SiO2 layer on 4H-SiC(0001) with Si replaced by Hf at the interface, 1.74×10¹⁴ cm⁻² by HSE06 (remark: a nearly equal site gives another shift; includes band bending; an idealized interface; this method failed its lab check) => electron potential energy step due to the dopant, SiO2 side minus SiC side -0.66 eV